Formula, Space group, System, Functional, Remark, Result
Sr2ZnIn, "P4/mmm, tetragonal", -, r2SCAN, -, reflectance (450 nm) 65 %; reflectance (550 nm) 59 %; reflectance (633 nm) 60 %; reflectance (650 nm) 59 %
PdTiO4, I41md, -, r2SCAN, -, energy above hull 27 meV/atom; cohesive energy 5.22 eV/atom; density 5.72 g/cm³
Sr2(SeO4)F2, "C2/c, monoclinic", -, r2SCAN, -, energy above hull 2 meV/atom; cohesive energy 4.79 eV/atom; density 4.53 g/cm³
CrRu3, "Pm-3m, cubic", -, vdW-DF-cx, -, density of states within about 0.2 eV of the Fermi level 1.067 states/eV per atom; mean Fermi velocity 4.447 10⁵ m/s
Y2Fe2C3, C2/m, -, r2SCAN, -, largest spin moment within a sphere 0.96 μB
γ-TeO2, P212121, "O vacancy, site 4a at 0.23 0.36 0.54", DD-RSH-CAM, further charges may be stable, transition level above valence band (+2/0) 2.53 eV; transition level below conduction band (+2/0) 2.65 eV
HgTcO4F, "C2/m, monoclinic", -, HSE06, -, computed band gap 3.74 eV
ScPt2Cd, "P4/mmm, tetragonal", at 20 GPa, PBEsol, -, density of states within about 0.2 eV of the Fermi level 0.250 states/eV per atom; mean Fermi velocity 8.174 10⁵ m/s
KCd2F6, "P-31m, trigonal", -, r2SCAN, -, nearest neighbours (Cd–F) 2.18 Å; nearest neighbours (K–F) 2.68 Å
glassy Co0.79Ta0.11Fe0.1, -, -, r2SCAN, a learned potential made the glass; some cells are partly ordered, harmonic heat capacity (100 K) 0.198 J/(g K); harmonic heat capacity (150 K) 0.262 J/(g K); harmonic heat capacity (200 K) 0.294 J/(g K); harmonic heat capacity (250 K) 0.311 J/(g K); harmonic heat capacity (300 K) 0.321 J/(g K); harmonic heat capacity (400 K) 0.332 J/(g K)
ScN(100) [Fm-3m] on a PtS2(0001) [P-3m1] substrate, -, -, r2SCAN+rVV10, -, work of separation 0.697 J/m²; shortest distance across 2.80 Å; interface dipole -1.21 eV
LaRu2(111) [Fd-3m] on a HgCdTe2(001) [P-4m2] [zincblende (100)] substrate, -, -, r2SCAN+rVV10, this method failed a lab check: work of separation, work of separation 1.88 J/m²
CuGeIrS4, "Imma, orthorhombic", -, r2SCAN, -, "electrons per atom (filled shells, Cu 3d) 9.7; band centre from the valence band top (filled shells, Cu 3d) -1.93 eV; electrons per atom (filled shells, Ge 4s) 1.4; band centre from the valence band top (filled shells, Ge 4s) -9.15 eV; electrons per atom (filled shells, Ge 4p) 2.1; electrons per atom (filled shells, Ir 5d) 7.6"
CsK2, "P6_3/mmc, hexagonal", -, r2SCAN, "metallic, and in good metals electrons carry most of the heat", bulk over shear modulus 2.15; longitudinal sound speed 1.87 km/s; transverse sound speed 1.00 km/s; mean sound speed 1.12 km/s; Debye temperature 74 K; minimum lattice thermal conductivity 0.11 W/(m K)
Sc3Ru2Ag, "P4/mmm, tetragonal", -, r2SCAN, -, shear modulus 49.3 GPa; Young's modulus 130 GPa; Poisson ratio 0.31; density 7.04 g/cm³; hydrostatic bulk modulus 114 GPa; universal anisotropy index 0.49
stannite Cu2HgGeS4, "I-42m, tetragonal", -, GW (G0W0 from r2SCAN), -, quasiparticle weight at valence top 0.65; quasiparticle weight at conduction bottom 0.71
Sc3CuAl3Ge2, P-62m, -, r2SCAN, -, states at the Fermi level 0.43 per eV per atom
Ti2Cu3, "Cmcm, orthorhombic", shear strain of +3% between the [001] and [100] directions, PBEsol, -, density of states within about 0.2 eV of the Fermi level 0.730 states/eV per atom; spin polarisation near the Fermi level -8.93 %; largest spin moment on one atom 0.292 μB; energy relative to the unstrained cell 2.730 meV/atom; shear stress 2.155 GPa
LaSb5O12, "R-3m, rhombohedral", "N substituting for O (N(O)), Wyckoff site 18h, x = 0.13, y = 0.87, z = 0.72, growth conditions giving the lowest defect formation energy", r2SCAN with HSE06 band edges, -, formation energy with Fermi level in mid gap 3.25 eV
Li2AgPuCl8, P-1, -, r2SCAN+rVV10, -, distance to the next valence band of its spin 0.22 eV
WMo5, "Cmmm, orthorhombic", -, r2SCAN, -, volume 15.7 Å³ per atom
Ca2IrZn3, "R-3m, rhombohedral", -, r2SCAN, -, quadrupole coupling size (Zn) 22.8 MHz; highest NQR line (Zn) 6.84 MHz
HgPtAsO6, "P-31c, trigonal", -, r2SCAN, -, magnetic moment 0.11 μB per atom
Li2SrYF8, "I-4, tetragonal", -, r2SCAN, -, plasma frequency 0.60 eV; rms Fermi velocity 0.42 ×10⁵ m/s; resistivity times mean free path 61.0 ×10⁻¹⁶ Ω m²; lowest plasma frequency 0.34 eV; highest plasma frequency 0.70 eV; resistivity times mean free path along best axis 45.9 ×10⁻¹⁶ Ω m²
Ag3Sn, Imm2, -, r2SCAN, -, superconducting gap 0.022 meV; London penetration depth 32 nm; coherence length 8000 nm; Sommerfeld coefficient with phonon enhancement 3.6 mJ/(K² mol of formula units); states of both spins at Fermi level 0.27 per eV per atom; plasma energy 7.2 eV
MgTe3O8, "C2/c, monoclinic", -, r2SCAN shifted to the HSE06 gap, -, refractive index at long wavelengths 2.16; electronic permittivity 4.68; refractive index at 589 nm 2.24; birefringence at long wavelengths 0.169; birefringence at 589 nm 0.197; Abbe number 21
hexagonal BN, -, H interstitial defect next to C substituting for B (H(i)–C(B)), HSE06, -, transition level above valence band (+2/0) 1.33 eV; transition level below conduction band (+2/0) 4.22 eV
YMgAlS4, "Imma, orthorhombic", -, r2SCAN, -, static dielectric constant 11.8
ZrTaNb2Ge2, "P4mm, tetragonal", -, optB86b-vdW, -, density of states within about 0.2 eV of the Fermi level 0.425 states/eV per atom
Hf2NbBi, "P4/mmm, tetragonal", -, PBEsol, -, bulk modulus 126 GPa
NpS2, "Fm-3m, cubic", -, r2SCAN, -, electron density of states mass 23 m_e; effective density of conduction states at 300 K 2.8e+21 per cm³; distance to the next conduction band of its spin 0.07 eV; distance to the conduction bottom of the other spin 0.85 eV; hole mass 2.8 m_e; hole density of states mass 9.1 m_e
Lu2MgGe2, "P4/mbm, tetragonal", -, r2SCAN, -, mean interband ε2 from 800 to 2500 nm 18